Simulation summary

r2SCAN gives Pd$_{9}$Fe$_{2}$Ta (space group P4/mmm) a total DOS at the Fermi energy calculated with SOC of 0.26 per eV per atom.
r2SCAN gives NaCu3Ru4O12 (space group Im-3) a mass per unit volume of 6.69 g/cm³, an energy relative to competing phases of -5 meV/atom, a cohesive energy of 4.71 eV per atom and a Fermi-level density of states of 0.25 per eV per atom.
HSE06 predicts that anti-bixbyite beryllium nitride has a high-frequency dielectric constant ε$_{∞}$ of 4.29, a n of 2.07, a birefringence magnitude of 0.000, a normal-incidence reflectance below the band gap of 0.122 and a high-frequency polarizability α$_{∞}$ of 4.17 Å³ per formula unit.
r2SCAN+rVV10 predicts that Ba12Pd5Cu (space group C2/m) has a principal EFG component V$_{zz}$ at the Cu site of -0.38 ×10²¹ V/m², an asymmetry parameter of the electric field gradient at Cu of 0.04, a magnitude of the Cu quadrupole coupling constant of 2.00 MHz and a Cu NQR frequency ν$_{NQR}$ (highest line) of 1.00 MHz.
r2SCAN with HSE06 band edges gives Mg on Al's site in In2AlN3 (space group Cmc21) (in equilibrium with the phases into which the crystal would decompose) (remark: further charges may be stable) a formation energy with the Fermi level at midgap of 1.51 eV.
PBEsol predicts that a (100)-oriented film of PdRhLaP$_{2}$ (about 8 Å thick (on the ordered crystal's own axes), with Y for the outermost La) has a theoretical band gap E$_{g}$ of 0.00 eV.
HSE06 predicts that Au$_{2}$Cs$_{3}$Br$_{11}$ (space group P2$_{1}$/c) has a theoretical band gap E$_{g}$ of 2.19 eV.
HSE06 predicts that InGeTe$_{3}$ (space group R$\bar{3}$) has a theoretical band gap E$_{g}$ of 1.02 eV.